According to LDA, AuCu3-type YSn3 [Pm-3m, #221] has a cell volume V of 97.18 Å³ and a number of formula units Z of 1.

At the MACE-MPA-0 (machine-learned potential) level, zircon-type ScPO4 [I4_1/amd, #141] shows a conventional cell volume (24 atoms) of 262.2 Å³.

According to r²SCAN, CsZnCd3PAs2 [Fmmm, #69] has a volume of the conventional unit cell of 1685 Å³, a number of atoms in the cell of 64 and a volume per atom of 26.34 Å³.

At the HSE level, Pb2CdO3 [I4/mmm, #139] shows a cell volume V (Z = 2) of 212.6 Å³.

According to GGA-PBE, zinc-blende GaSb [F-43m] has a conventional cell volume (8 atoms) of 240.0 Å³.

At the r²SCAN level, Ba7Rh2Ag2 [P-1] shows a volume of the conventional unit cell (Z = 1) of 425.1 Å³ and a volume per atom of 38.65 Å³.

At the MACE-MPA-0 (machine-learned potential) level, ZrGa2 [Cmmm] shows a unit cell volume (12 atoms) of 216.1 Å³ and a volume per atom of 18.01 Å³.

At the r²SCAN level, Sn5ZnSe5Te [Pmm2, #25] shows a volume of the conventional unit cell of 333.9 Å³ and a number of formula units Z of 1.

At the HSE level, BaMg3O4 [Cmmm, #65] shows a cell volume V of 196.6 Å³ and a number of formula units Z of 2.

At the r²SCAN level, Ba2MgCdAu4Zn4 [C2/m] shows a unit-cell volume of 543.2 Å³ and a number of formula units Z of 2.

According to r²SCAN, Sc8Al [Cmcm, #63] has a unit cell volume of 847.4 Å³ and a number of formula units Z of 4.

At the r²SCAN+rVV10 level, Cs3Rb2KH6 [C2/m, #12] shows a unit cell volume of 667.9 Å³ and a number of formula units Z of 2.

According to r²SCAN, Ag2BiO3 [Pnn2] has a cell volume (24 atoms) of 365.3 Å³ and a volume per atom of 15.22 Å³.

At the r²SCAN level, Ta2W3Ti4 [P-3m1, #164] shows a cell volume (Z = 1) of 148.9 Å³ and a volume per atom of 16.54 Å³.

According to optB86b-vdW, LiCrGe2O6 pyroxene has a volume of the unit cell (Z = 4) of 436.0 Å³ and a volume per atom of 10.90 Å³.

At the PET-OMat-S (machine-learned potential) level, SrPtAl2 [R-3m, #166] shows a unit cell volume (hexagonal axes) of 279.4 Å³ and a number of atoms in the cell of 12.

At the r²SCAN+D3(BJ) level, rock-salt MgS shows a cell volume V (8 atoms) of 138.3 Å³ and a volume per atom of 17.29 Å³.

At the r²SCAN level, TaFeB [P-62m, #189] shows a unit cell volume (Z = 3) of 98.73 Å³ and a volume per atom of 10.97 Å³.

According to GGA-PBE, Pt3Al [Pm-3m, #221] has a cell volume V (4 atoms) of 60.24 Å³ and a volume per atom of 15.06 Å³.

According to MS2, VZnGa2 [P4/mmm, #123] has a unit cell volume of 56.71 Å³ and a number of atoms in the cell of 4.

According to optB86b-vdW, Tl2CaTe2 [R-3m, #166] has a unit cell volume (hexagonal axes, 15 atoms) of 516.8 Å³.

At the GGA-PBEsol level, WSiC2 [P-4m2, #115] shows a cell volume (Z = 1) of 46.84 Å³.

At the GGA-PBEsol level, tetragonal AgInS2 shows a cell volume V of 381.6 Å³, a number of formula units Z of 4 and a volume per atom of 23.85 Å³.

According to rigid-ion Morse (force field), BaSc2Si2O8 [P-3] (remark: doubtful: it relaxed to a cell whose proportions differ from the given one's by over 8%) has a unit cell volume (13 atoms) of 220.6 Å³ and a volume per atom of 16.97 Å³.